Calculated properties

When n-type carriers in Li<sub>2</sub>IrGa [F-43m] is calculated with r2SCAN + SOC (remark: The undoped crystal's own electrons and holes change the coefficient by 10 μV/K or more up to 10²¹ per cm³ at 300 K, up to 10²¹ at 600 K and up to 10²¹ at 900 K, and the second set's often at heavier doping and lower temperature too. Those values hang on the overlap, and on giving electrons and holes the same relaxation time. HSE06 gives these bands no gap), the Seebeck coefficient at 600 K and a carrier concentration of 1e+18 cm⁻³ is -9 μV K⁻¹, the Seebeck coefficient at 600 K and a carrier concentration of 1e+19 cm⁻³ is -9 μV K⁻¹, the Seebeck coefficient at 600 K and a carrier concentration of 1e+20 cm⁻³ is -9 μV K⁻¹ and the Seebeck coefficient at 600 K and a carrier concentration of 1e+21 cm⁻³ is -8 μV K⁻¹.
We ran r2SCAN + SOC on holes in the valence band of Ca<sub>2</sub>YNbO<sub>6</sub> [P2<sub>1</sub>/c] and found that its Seebeck coefficient at 600 K and a carrier concentration of 1e+18 cm⁻³ is 825 μV K⁻¹, its Seebeck coefficient at 600 K and a carrier concentration of 1e+19 cm⁻³ is 627 μV K⁻¹, its Seebeck coefficient at 600 K and a carrier concentration of 1e+20 cm⁻³ is 428 μV K⁻¹ and its Seebeck coefficient at 600 K and a carrier concentration of 1e+21 cm⁻³ is 230 μV K⁻¹.
When holes in the valence band of MgBeSi<sub>2</sub>P<sub>4</sub> [I-4] is calculated with r2SCAN + SOC, the Seebeck coefficient at 600 K and a carrier concentration of 1e+18 cm⁻³ is 709 μV K⁻¹, the Seebeck coefficient at 600 K and a carrier concentration of 1e+19 cm⁻³ is 511 μV K⁻¹, the Seebeck coefficient at 600 K and a carrier concentration of 1e+20 cm⁻³ is 317 μV K⁻¹ and the Seebeck coefficient at 600 K and a carrier concentration of 1e+21 cm⁻³ is 145 μV K⁻¹.
When holes in ZnInGaTe2Se2 [C2] is calculated with r2SCAN + SOC, the Seebeck coefficient at 600 K and a carrier concentration of 1e+18 cm⁻³ is 522 μV K⁻¹, the Seebeck coefficient at 600 K and a carrier concentration of 1e+19 cm⁻³ is 330 μV K⁻¹, the Seebeck coefficient at 600 K and a carrier concentration of 1e+20 cm⁻³ is 170 μV K⁻¹ and the Seebeck coefficient at 600 K and a carrier concentration of 1e+21 cm⁻³ is 92 μV K⁻¹.
We ran r2SCAN + SOC on n-type carriers in TiPdSi [Pnma] (remark: The undoped crystal's own electrons and holes change the coefficient by 10 μV/K or more up to 10²⁰ per cm³ at 300 K, up to 10²¹ at 600 K and up to 10²¹ at 900 K, and the second set's often at heavier doping and lower temperature too. Those values, of which some even have their sign reversed, hang on the overlap, and on giving electrons and holes the same relaxation time. HSE06 gives these bands no gap) and found that its Seebeck coefficient at 600 K and a carrier concentration of 1e+18 cm⁻³ is 23 μV K⁻¹, its Seebeck coefficient at 600 K and a carrier concentration of 1e+19 cm⁻³ is 22 μV K⁻¹, its Seebeck coefficient at 600 K and a carrier concentration of 1e+20 cm⁻³ is 13 μV K⁻¹ and its Seebeck coefficient at 600 K and a carrier concentration of 1e+21 cm⁻³ is -54 μV K⁻¹.
When n-type carriers in SrInF<sub>5</sub> [C2/c] is calculated with r2SCAN + SOC, the Seebeck coefficient at 600 K and a carrier concentration of 1e+18 cm⁻³ is -524 μV K⁻¹, the Seebeck coefficient at 600 K and a carrier concentration of 1e+19 cm⁻³ is -328 μV K⁻¹ and the Seebeck coefficient at 600 K and a carrier concentration of 1e+20 cm⁻³ is -147 μV K⁻¹.
When electrons in MgCdO2 [R-3m] is calculated with r2SCAN + SOC, the Seebeck coefficient at 600 K and a carrier concentration of 1e+18 cm⁻³ is -410 μV K⁻¹, the Seebeck coefficient at 600 K and a carrier concentration of 1e+19 cm⁻³ is -219 μV K⁻¹ and the Seebeck coefficient at 600 K and a carrier concentration of 1e+20 cm⁻³ is -74 μV K⁻¹.
We ran HSE06 + SOC on holes in rock-salt PbSe [Fm-3m] and found that its Seebeck coefficient at 600 K and a carrier concentration of 1e+18 cm⁻³ is 74 μV K⁻¹, its Seebeck coefficient at 600 K and a carrier concentration of 1e+19 cm⁻³ is 200 μV K⁻¹ and its Seebeck coefficient at 600 K and a carrier concentration of 1e+20 cm⁻³ is 119 μV K⁻¹.
We ran r2SCAN + SOC on electrons in BaHfSi3O9 [P-6c2] and found that its Seebeck coefficient at 600 K and a carrier concentration of 1e+18 cm⁻³ is -556 μV K⁻¹, its Seebeck coefficient at 600 K and a carrier concentration of 1e+19 cm⁻³ is -361 μV K⁻¹, its Seebeck coefficient at 600 K and a carrier concentration of 1e+20 cm⁻³ is -190 μV K⁻¹ and its Seebeck coefficient at 600 K and a carrier concentration of 1e+21 cm⁻³ is -101 μV K⁻¹.
We ran HSE06 + SOC on holes in the valence band of SrHfV<sub>2</sub>O<sub>8</sub> [C2/m] and found that its Seebeck coefficient at 600 K and a carrier concentration of 1e+18 cm⁻³ is 730 μV K⁻¹, its Seebeck coefficient at 600 K and a carrier concentration of 1e+19 cm⁻³ is 531 μV K⁻¹, its Seebeck coefficient at 600 K and a carrier concentration of 1e+20 cm⁻³ is 336 μV K⁻¹ and its Seebeck coefficient at 600 K and a carrier concentration of 1e+21 cm⁻³ is 158 μV K⁻¹.
We ran HSE06 + SOC on holes in the valence band of HfTiS<sub>6</sub> [Pm] and found that its Seebeck coefficient at 600 K and a carrier concentration of 1e+18 cm⁻³ is 644 μV K⁻¹, its Seebeck coefficient at 600 K and a carrier concentration of 1e+19 cm⁻³ is 447 μV K⁻¹, its Seebeck coefficient at 600 K and a carrier concentration of 1e+20 cm⁻³ is 256 μV K⁻¹ and its Seebeck coefficient at 600 K and a carrier concentration of 1e+21 cm⁻³ is 108 μV K⁻¹.
We ran r2SCAN + SOC on holes in the valence band of MgGaAlTeSe<sub>3</sub> [P1] and found that its Seebeck coefficient at 600 K and a carrier concentration of 1e+18 cm⁻³ is 721 μV K⁻¹, its Seebeck coefficient at 600 K and a carrier concentration of 1e+19 cm⁻³ is 523 μV K⁻¹, its Seebeck coefficient at 600 K and a carrier concentration of 1e+20 cm⁻³ is 328 μV K⁻¹ and its Seebeck coefficient at 600 K and a carrier concentration of 1e+21 cm⁻³ is 145 μV K⁻¹.
When holes in the valence band of calcium ferrite-type MgAl<sub>2</sub>O<sub>4</sub> is calculated with r2SCAN + SOC, the Seebeck coefficient at 600 K and a carrier concentration of 1e+18 cm⁻³ is 824 μV K⁻¹, the Seebeck coefficient at 600 K and a carrier concentration of 1e+19 cm⁻³ is 626 μV K⁻¹, the Seebeck coefficient at 600 K and a carrier concentration of 1e+20 cm⁻³ is 427 μV K⁻¹ and the Seebeck coefficient at 600 K and a carrier concentration of 1e+21 cm⁻³ is 230 μV K⁻¹.
We ran r2SCAN + SOC on electrons in defect chalcopyrite ZnGa2Te4 [I-4] and found that its Seebeck coefficient at 600 K and a carrier concentration of 1e+18 cm⁻³ is -567 μV K⁻¹, its Seebeck coefficient at 600 K and a carrier concentration of 1e+19 cm⁻³ is -372 μV K⁻¹, its Seebeck coefficient at 600 K and a carrier concentration of 1e+20 cm⁻³ is -199 μV K⁻¹ and its Seebeck coefficient at 600 K and a carrier concentration of 1e+21 cm⁻³ is -81 μV K⁻¹.
When holes in the valence band of Sc<sub>2</sub>S<sub>3</sub> [C2/m] is calculated with HSE06 + SOC, the Seebeck coefficient at 600 K and a carrier concentration of 1e+18 cm⁻³ is 608 μV K⁻¹, the Seebeck coefficient at 600 K and a carrier concentration of 1e+19 cm⁻³ is 411 μV K⁻¹, the Seebeck coefficient at 600 K and a carrier concentration of 1e+20 cm⁻³ is 227 μV K⁻¹ and the Seebeck coefficient at 600 K and a carrier concentration of 1e+21 cm⁻³ is 92 μV K⁻¹.
We ran r2SCAN + SOC on holes in CaZn2N2 [P-3m1] and found that its Seebeck coefficient at 600 K and a carrier concentration of 1e+18 cm⁻³ is 633 μV K⁻¹, its Seebeck coefficient at 600 K and a carrier concentration of 1e+19 cm⁻³ is 436 μV K⁻¹, its Seebeck coefficient at 600 K and a carrier concentration of 1e+20 cm⁻³ is 246 μV K⁻¹ and its Seebeck coefficient at 600 K and a carrier concentration of 1e+21 cm⁻³ is 107 μV K⁻¹.
We ran r2SCAN + SOC on holes in the valence band of MoCr<sub>2</sub>Si<sub>6</sub> [C222] (remark: The undoped crystal's own electrons and holes change the coefficient by 10 μV/K or more up to 10¹⁹ per cm³ at 600 K and up to 10²⁰ at 900 K, and the second set's often at heavier doping and lower temperature too. Those values hang on the gap, and on giving electrons and holes the same relaxation time. HSE06 gives these bands a gap of 1.10 eV) and found that its Seebeck coefficient at 600 K and a carrier concentration of 1e+18 cm⁻³ is 125 μV K⁻¹, its Seebeck coefficient at 600 K and a carrier concentration of 1e+19 cm⁻³ is 398 μV K⁻¹, its Seebeck coefficient at 600 K and a carrier concentration of 1e+20 cm⁻³ is 273 μV K⁻¹ and its Seebeck coefficient at 600 K and a carrier concentration of 1e+21 cm⁻³ is 132 μV K⁻¹.
When holes in the valence band of InSiS<sub>3</sub> [C2/m] is calculated with r2SCAN + SOC, the Seebeck coefficient at 600 K and a carrier concentration of 1e+18 cm⁻³ is 746 μV K⁻¹, the Seebeck coefficient at 600 K and a carrier concentration of 1e+19 cm⁻³ is 548 μV K⁻¹, the Seebeck coefficient at 600 K and a carrier concentration of 1e+20 cm⁻³ is 349 μV K⁻¹ and the Seebeck coefficient at 600 K and a carrier concentration of 1e+21 cm⁻³ is 154 μV K⁻¹.
When n-type carriers in Cu<sub>2</sub>InGaSe<sub>4</sub> [I-42m] is calculated with HSE06 + SOC, the Seebeck coefficient at 600 K and a carrier concentration of 1e+18 cm⁻³ is -295 μV K⁻¹, the Seebeck coefficient at 600 K and a carrier concentration of 1e+19 cm⁻³ is -128 μV K⁻¹ and the Seebeck coefficient at 600 K and a carrier concentration of 1e+20 cm⁻³ is -65 μV K⁻¹.
When holes in Sr2ZnGe2OS6 [P-421m] is calculated with r2SCAN + SOC, the Seebeck coefficient at 600 K and a carrier concentration of 1e+18 cm⁻³ is 763 μV K⁻¹, the Seebeck coefficient at 600 K and a carrier concentration of 1e+19 cm⁻³ is 565 μV K⁻¹, the Seebeck coefficient at 600 K and a carrier concentration of 1e+20 cm⁻³ is 367 μV K⁻¹ and the Seebeck coefficient at 600 K and a carrier concentration of 1e+21 cm⁻³ is 171 μV K⁻¹.
We ran r2SCAN + SOC on n-type carriers in Cu<sub>3</sub>VTe<sub>2</sub>Se<sub>2</sub> [Cmm2] (remark: The undoped crystal's own electrons and holes change the coefficient by 10 μV/K or more up to 10¹⁸ per cm³ at 600 K and up to 10²⁰ at 900 K, and the second set's often at heavier doping and lower temperature too. Those values, of which some even have their sign reversed, hang on the gap, and on giving electrons and holes the same relaxation time. r2SCAN usually makes a gap too narrow) and found that its Seebeck coefficient at 600 K and a carrier concentration of 1e+18 cm⁻³ is -415 μV K⁻¹, its Seebeck coefficient at 600 K and a carrier concentration of 1e+19 cm⁻³ is -576 μV K⁻¹, its Seebeck coefficient at 600 K and a carrier concentration of 1e+20 cm⁻³ is -385 μV K⁻¹ and its Seebeck coefficient at 600 K and a carrier concentration of 1e+21 cm⁻³ is -201 μV K⁻¹.
When n-type carriers in BiMgO<sub>3</sub> [P2<sub>1</sub>/c] is calculated with r2SCAN + SOC, the Seebeck coefficient at 600 K and a carrier concentration of 1e+18 cm⁻³ is -662 μV K⁻¹, the Seebeck coefficient at 600 K and a carrier concentration of 1e+19 cm⁻³ is -466 μV K⁻¹, the Seebeck coefficient at 600 K and a carrier concentration of 1e+20 cm⁻³ is -282 μV K⁻¹ and the Seebeck coefficient at 600 K and a carrier concentration of 1e+21 cm⁻³ is -146 μV K⁻¹.
We ran r2SCAN + SOC on n-type carriers in YPtGe<sub>2</sub> [Immm] (remark: The undoped crystal's own electrons and holes change the coefficient by 10 μV/K or more up to 10²¹ per cm³ at 300 K, up to 10²¹ at 600 K and up to 10²¹ at 900 K, and the second set's often at heavier doping and lower temperature too. Those values, of which some even have their sign reversed, hang on the overlap, and on giving electrons and holes the same relaxation time. HSE06 gives these bands no gap) and found that its Seebeck coefficient at 600 K and a carrier concentration of 1e+18 cm⁻³ is 5 μV K⁻¹, its Seebeck coefficient at 600 K and a carrier concentration of 1e+19 cm⁻³ is 5 μV K⁻¹, its Seebeck coefficient at 600 K and a carrier concentration of 1e+20 cm⁻³ is 5 μV K⁻¹ and its Seebeck coefficient at 600 K and a carrier concentration of 1e+21 cm⁻³ is 2 μV K⁻¹.
We ran r2SCAN + SOC on n-type carriers in HfS<sub>2</sub> [P6<sub>3</sub>/mmc] and found that its Seebeck coefficient at 600 K and a carrier concentration of 1e+18 cm⁻³ is -642 μV K⁻¹, its Seebeck coefficient at 600 K and a carrier concentration of 1e+19 cm⁻³ is -444 μV K⁻¹, its Seebeck coefficient at 600 K and a carrier concentration of 1e+20 cm⁻³ is -252 μV K⁻¹ and its Seebeck coefficient at 600 K and a carrier concentration of 1e+21 cm⁻³ is -96 μV K⁻¹.
When holes in the valence band of AuIn<sub>5</sub>S<sub>8</sub> [F-43m] is calculated with r2SCAN + SOC (remark: The undoped crystal's own electrons and holes change the coefficient by 10 μV/K or more up to 10²⁰ per cm³ at 300 K, up to 10²⁰ at 600 K and up to 10²¹ at 900 K, and the second set's often at heavier doping and lower temperature too. Those values, of which some even have their sign reversed, hang on the gap, and on giving electrons and holes the same relaxation time. r2SCAN usually makes a gap too narrow. HSE06 gives these bands a gap of 0.56 eV), the Seebeck coefficient at 600 K and a carrier concentration of 1e+18 cm⁻³ is -81 μV K⁻¹, the Seebeck coefficient at 600 K and a carrier concentration of 1e+19 cm⁻³ is -68 μV K⁻¹, the Seebeck coefficient at 600 K and a carrier concentration of 1e+20 cm⁻³ is 134 μV K⁻¹ and the Seebeck coefficient at 600 K and a carrier concentration of 1e+21 cm⁻³ is 183 μV K⁻¹.
When n-type carriers in Ba<sub>2</sub>SrUO<sub>6</sub> [P2<sub>1</sub>/c] is calculated with HSE06 + SOC (remark: The electrons are so heavy that they may hop rather than move in bands, which the calculation assumes), the Seebeck coefficient at 600 K and a carrier concentration of 1e+18 cm⁻³ is -802 μV K⁻¹, the Seebeck coefficient at 600 K and a carrier concentration of 1e+19 cm⁻³ is -604 μV K⁻¹, the Seebeck coefficient at 600 K and a carrier concentration of 1e+20 cm⁻³ is -405 μV K⁻¹ and the Seebeck coefficient at 600 K and a carrier concentration of 1e+21 cm⁻³ is -200 μV K⁻¹.
When holes in the valence band of YWN<sub>3</sub> [Ama2] is calculated with r2SCAN + SOC, the Seebeck coefficient at 600 K and a carrier concentration of 1e+18 cm⁻³ is 753 μV K⁻¹, the Seebeck coefficient at 600 K and a carrier concentration of 1e+19 cm⁻³ is 555 μV K⁻¹, the Seebeck coefficient at 600 K and a carrier concentration of 1e+20 cm⁻³ is 357 μV K⁻¹ and the Seebeck coefficient at 600 K and a carrier concentration of 1e+21 cm⁻³ is 163 μV K⁻¹.
When n-type carriers in C<sub>2</sub>H<sub>2</sub>BrN<sub>3</sub>Zn [P2<sub>1</sub>/c] is calculated with HSE06 + SOC, the Seebeck coefficient at 600 K and a carrier concentration of 1e+18 cm⁻³ is -740 μV K⁻¹, the Seebeck coefficient at 600 K and a carrier concentration of 1e+19 cm⁻³ is -541 μV K⁻¹, the Seebeck coefficient at 600 K and a carrier concentration of 1e+20 cm⁻³ is -343 μV K⁻¹ and the Seebeck coefficient at 600 K and a carrier concentration of 1e+21 cm⁻³ is -146 μV K⁻¹.
We ran r2SCAN + SOC on electrons in Si2Te3S [Cm] (remark: The undoped crystal's own electrons and holes change the coefficient by 10 μV/K or more up to 10¹⁸ per cm³ at 900 K, and the second set's often at heavier doping and lower temperature too. Those values hang on the gap, and on giving electrons and holes the same relaxation time. r2SCAN usually makes a gap too narrow. HSE06 gives these bands a gap of 1.38 eV) and found that its Seebeck coefficient at 600 K and a carrier concentration of 1e+18 cm⁻³ is -511 μV K⁻¹, its Seebeck coefficient at 600 K and a carrier concentration of 1e+19 cm⁻³ is -315 μV K⁻¹, its Seebeck coefficient at 600 K and a carrier concentration of 1e+20 cm⁻³ is -139 μV K⁻¹ and its Seebeck coefficient at 600 K and a carrier concentration of 1e+21 cm⁻³ is -47 μV K⁻¹.
We ran HSE06 + SOC on holes in the valence band of Li<sub>6</sub>UO<sub>6</sub> [R-3m] and found that its Seebeck coefficient at 600 K and a carrier concentration of 1e+18 cm⁻³ is 732 μV K⁻¹, its Seebeck coefficient at 600 K and a carrier concentration of 1e+19 cm⁻³ is 534 μV K⁻¹, its Seebeck coefficient at 600 K and a carrier concentration of 1e+20 cm⁻³ is 339 μV K⁻¹ and its Seebeck coefficient at 600 K and a carrier concentration of 1e+21 cm⁻³ is 166 μV K⁻¹.
We ran r2SCAN + SOC on holes in the valence band of Ca<sub>6</sub>Si<sub>2</sub>NF [Fm-3m] (remark: The undoped crystal's own electrons and holes change the coefficient by 10 μV/K or more up to 10¹⁸ per cm³ at 600 K and up to 10¹⁹ at 900 K, and the second set's often at heavier doping and lower temperature too. Those values hang on the gap, and on giving electrons and holes the same relaxation time. r2SCAN usually makes a gap too narrow. HSE06 gives these bands a gap of 0.66 eV) and found that its Seebeck coefficient at 600 K and a carrier concentration of 1e+18 cm⁻³ is 323 μV K⁻¹, its Seebeck coefficient at 600 K and a carrier concentration of 1e+19 cm⁻³ is 313 μV K⁻¹, its Seebeck coefficient at 600 K and a carrier concentration of 1e+20 cm⁻³ is 144 μV K⁻¹ and its Seebeck coefficient at 600 K and a carrier concentration of 1e+21 cm⁻³ is 51 μV K⁻¹.
We ran HSE06 + SOC on n-type carriers in Ba<sub>2</sub>MgBi<sub>2</sub> [Cmc2<sub>1</sub>] and found that its Seebeck coefficient at 600 K and a carrier concentration of 1e+18 cm⁻³ is -399 μV K⁻¹, its Seebeck coefficient at 600 K and a carrier concentration of 1e+19 cm⁻³ is -238 μV K⁻¹ and its Seebeck coefficient at 600 K and a carrier concentration of 1e+20 cm⁻³ is -109 μV K⁻¹.